Simulation summary

Task: estimate the r²SCAN+rVV10 result for the sodium magnesium scandium chloride NaMgScCl$_{6}$ (P$\bar{3}$1c).
Answer: energy above hull 0.0 meV/atom, cohesive energy 4.02 eV/atom and density 2.38 g/cm³

Task: estimate the r²SCAN+rVV10 result for P-3m1 CaZn2P2(10-11) on Fm-3m KBr(110).
Answer: work of separation 0.414 J/m², shortest distance across 2.64 Å and interface dipole 1.17 eV

Q: What does r²SCAN give for BaNi$_{2}$Zn intermetallic (Pmma)?
A: The permittivity at 633 nm (ε1) is -1.1 and the permittivity at 633 nm (ε2) is 16.

Task: estimate the r²SCAN with HSE06 band edges result for a magnesium-site vacancy in MgO$_{3}$Si (Pbca) (site 8c at 0.14 0.12 0.51).
Answer: emission width at 300 K (electron capture at charge -1) 0.87 eV